Q: What does DFT (r2SCAN) give for Sr2NiAl4Ge2 (I4/mmm, No. 139)?
A: The wavelength (dip in reflectance) is 400 nm and the reflectance (dip in reflectance) is 49 %.

Q: What does DFT (r2SCAN) give for amorphous Ta48Ti31Ni21 (remark: a learned potential made the glass)?
A: The harmonic heat capacity (100 K) is 0.146 J/(g K), the harmonic heat capacity (150 K) is 0.179 J/(g K), the harmonic heat capacity (200 K) is 0.195 J/(g K), the harmonic heat capacity (250 K) is 0.203 J/(g K), the harmonic heat capacity (300 K) is 0.207 J/(g K) and the harmonic heat capacity (400 K) is 0.212 J/(g K).